DFT results

Within HSE06 hybrid DFT, AgCuTh$_2$N$_2$S$_2$ (space group P-4m2, No. 115) is found to have a theoretical VBM–CBM gap of 2.08 eV.
Within r2SCAN+rVV10, Na$_2$ErYTe$_4$ (space group P2/m, No. 10) is found to have a per-atom electron population of the occupied Er(5d) states of 1.9, a per-atom electron population of the occupied Y(4d) states of 1.8, a per-atom electron population of the occupied Te(5s) states of 1.7, a Te 5s-band center vs. VBM (occupied states) of -10.33 eV, a per-atom electron population of the occupied Te(5p) states of 4.8 and a Te 5p-band center vs. VBM (occupied states) of -1.89 eV.
BaNb2N4 (space group Cc) was studied in r2SCAN meta-GGA, where its mean atoms-in-molecules (AIM) basin volume for Ba equals 28.6 Å^3, its mean atoms-in-molecules (AIM) basin volume for Nb equals 12.5 Å^3 and its mean atoms-in-molecules (AIM) basin volume for N equals 20.4 Å^3.
Within HSE06, as a correction to r2SCAN+rVV10, the (001) face of Rb$_4$LiSc$_2$CuP$_4$ (space group P-42m, No. 111) is found to have a surface HSE06 ionization potential of 1.48 eV and an EA (HSE06, most stable surface) of -0.58 eV.
a cubic Yb (100)/TiO$_2$ (112) [I4$_1$/amd] junction was studied in r2SCAN+rVV10, where its shortest interfacial contact distance equals 2.21 Å and its interface dipole equals -2.62 eV.
SrIr$_4$SnP$_2$ (space group P4/mmm, No. 123) was studied in r2SCAN meta-GGA, where its imaginary part of the interband dielectric function at 0.5 eV equals 85, its imaginary part of the interband dielectric function at 0.75 eV equals 24, its imaginary part of the interband dielectric function at 1 eV equals 12, its imaginary part of the interband dielectric function at 1.25 eV equals 9.4, its imaginary part of the interband dielectric function at 1.5 eV equals 14 and its imaginary part of the interband dielectric function at 2 eV equals 15.
Within HSEsol, BaCu$_2$O$_2$ (space group I4$_1$/amd, No. 141) (+3% biaxial strain parallel to (110), zero out-of-plane strain) is found to have a theoretical minimum direct band gap of 2.797 eV.
GaAlN$_2$ (space group P-4m2, No. 115) (at p = 5 GPa) was studied in M05, where its theoretical minimum direct band gap equals 5.283 eV.
BaZn$_2$F$_6$ (space group P-31m, No. 162) was studied in r2SCAN meta-GGA, where its C$_{11}$ equals 103 GPa, its C$_{12}$ equals 59.8 GPa, its C$_{13}$ equals 50.6 GPa, its C$_{33}$ equals 81.1 GPa, its C$_{44}$ equals 30.7 GPa and its C$_{15}$ equals 13.4 GPa.
PaVCo$_2$H$_6$ (space group R-3m, No. 166) was studied in r2SCAN meta-GGA, where its enthalpy of formation equals -0.31 eV per atom.
Y$_8$GeTe$_3$S$_3$ (space group R-3m, No. 166) was studied in r2SCAN+rVV10, where its mean atoms-in-molecules (AIM) charge on Y equals 1.54 e, its mean atoms-in-molecules (AIM) charge on Ge equals -2.15 e, its mean atoms-in-molecules (AIM) charge on Te equals -1.53 e and its mean atoms-in-molecules (AIM) charge on S equals -1.85 e.
Within r2SCAN meta-GGA, Hf$_3$Ir$_2$Si$_3$ (space group Cmcm, No. 63) is found to have an imaginary part of the interband dielectric function at 0.5 eV of 40, an imaginary part of the interband dielectric function at 0.75 eV of 25, an imaginary part of the interband dielectric function at 1 eV of 16, an imaginary part of the interband dielectric function at 1.25 eV of 18, an imaginary part of the interband dielectric function at 1.5 eV of 16 and an imaginary part of the interband dielectric function at 2 eV of 17.
Within r2SCAN+U+rVV10, V$_2$IBr$_5$ (space group P1, No. 1) is found to have a ΔE$_{hull}$ of 41 meV atom⁻¹, a density ρ of 4.38 g/cm³ and a ΔH$_f$ (incl. SOC) of -0.931 eV per atom.
Zr$_3$Co$_2$Ge$_4$ (space group C2/m, No. 12) was studied in r2SCAN meta-GGA, where its shear modulus of elasticity equals 77.6 GPa, its E equals 197 GPa, its Poisson ratio (ν) equals 0.27, its density ρ equals 7.66 g/cm³, its K equals 144 GPa and its Ranganathan–Ostoja-Starzewski anisotropy index equals 0.47.
Fe2IrI8 (iron iridium iodide) (space group Cm, no. 8) was studied in r2SCAN+U+rVV10, where its mean atoms-in-molecules (AIM) basin volume for Fe equals 14.9 Å^3, its mean atoms-in-molecules (AIM) basin volume for Ir equals 18.6 Å^3 and its mean atoms-in-molecules (AIM) basin volume for I equals 44.0 Å^3.
Within r2SCAN meta-GGA, La$_3$Ag$_3$Zn (space group C2/m, No. 12) is found to have a DOS(E$_F$) of 0.87 per eV per atom.
Sc$_2$Au$_4$Cd$_3$ (space group P-3m1, No. 164) was studied in HSEsol, where its density of states within about 0.2 eV of the Fermi energy equals 0.415 states/eV per atom.
Within r2SCAN with HSE06 band edges, a Li-on-Nb antisite ($\mathrm{Li_{Nb}}$) in ilmenite LiNbO$_3$ (remark: further charges may be stable) is found to have a zero-phonon transition energy for electron capture by the q = 0 defect of 3.27 eV and a classical electron capture barrier for charge state 0 of 0.02 eV.
An O self-interstitial ($\mathrm{O_{i}}$) in α-BaSn(PO$_4$)$_2$ was studied in r2SCAN with HSE06 band edges, where its no. of unpaired electrons for defect charge +1 equals 1, its no. of unpaired electrons for defect charge 0 equals 0.00, its no. of unpaired electrons for defect charge -1 equals 1 and its no. of unpaired electrons for defect charge -2 equals 0.00.
SrLaAg3 (space group Cmcm) was studied in r2SCAN meta-GGA, where its enthalpy of formation equals -0.26 eV per atom.
Within r2SCAN meta-GGA, NiPdPtCu (space group P4mm, No. 99) is found to have a D(E$_F$) with spin-orbit interaction of 0.77 per eV per atom.
W$_2$MoMn$_3$B$_4$ (space group Amm2, No. 38) was studied in r2SCAN meta-GGA (remark: the magnetic order is undecided), where its site magnetic moment (max.) equals 2.45 μB, its saturation magnetic polarisation J$_s$ equals 0.00 T, its magnitude of the spin polarization at the Fermi level equals 0.00 % and its min(E$_{non}$-FM) − E$_{FM}$ equals -5 meV per magnetic atom.
C$_{10}$H$_9$ClCuN$_2$O$_5$ (space group C2/m, No. 12) was studied in r2SCAN+rVV10 shifted to the HSE06 gap, where its long-wavelength refractive index equals 1.77, its electronic part of the relative permittivity (ε$_{el}$) equals 3.13, its refractive index at 589 nm equals 1.81, its long-wavelength Δn equals 0.391, its birefringence Δn at 589 nm equals 0.445 and its Abbe number equals 25.
Within HSE06 hybrid DFT, C on O's site in α-TeO2 (space group P41212) is found to have a (2+/4+) level relative to the valence band maximum of 1.36 eV and a (2+/4+) level's depth below the conduction band minimum of 2.79 eV.
Within r2SCAN meta-GGA, BaLa2O4 (space group Pnma) is found to have a linear strain along a (%) per 1% increase in volume of 0.58, a relative change in lattice constant b (%) for a volume expansion of 1% of 0.07 and a Δc/c (%) per 1% ΔV/V of 0.34.
Within r2SCAN meta-GGA, Co$_3$(N$_2$H$_4$)$_2$(N$_3$)$_6$ (space group P2$_1$/c, No. 14) is found to have a ΔE$_{hull}$ of 368 meV atom⁻¹, an E$_{coh}$ per atom of 3.94 eV per atom and a density ρ of 2.30 g/cm³.
Measurements on WTe2 (Pmn21) find a formation enthalpy of -38 kJ/mol (single crystal, 298.15 K, fluorine combustion calorimetry). 2H-WTe$_2$ (space group P6$_3$/mmc, No. 194) was studied in vdW-DF-cx, where its enthalpy of formation equals -0.06 eV per atom.
BaMo$_2$H$_8$ (space group Cm, No. 8) was studied in r2SCAN meta-GGA, where its mean atoms-in-molecules (AIM) basin volume for Ba equals 25.5 Å^3, its mean atoms-in-molecules (AIM) basin volume for Mo equals 14.6 Å^3 and its mean atoms-in-molecules (AIM) basin volume for H equals 7.1 Å^3.
Within r2SCAN meta-GGA, GaHfS (space group P4/nmm, No. 129) is found to have a L* value of 70, a redness (a*) of -2, a b* coordinate in CIELAB colour space of 7 and a C* of 7.
glassy (Al$_2$O$_3$)$_{0.69}$(La$_2$O$_3$)$_{0.31}$ was studied in r2SCAN+rVV10 (remark: a learned potential made the glass), where its density ρ equals 4.315 g/cm³, its E equals 107.966 GPa, its mean cationic coordination number ⟨CN⟩ equals 5.171, its average distance between bonded atoms equals 2.095 Å and its energy of formation from the elements equals -3.405 eV per atom.
LaScAl4 (space group R-3m) was studied in r2SCAN meta-GGA, where its wavelength of the dip in R(λ) equals 460 nm and its reflectance at the dip minimum equals 55 %.
In experiments on SrCl2 (Fm-3m), the band gap is 7.5 eV. Within PBE0, fluorite-type SrCl2 (space group Fm-3m) is found to have a theoretical VBM–CBM gap of 7.30 eV.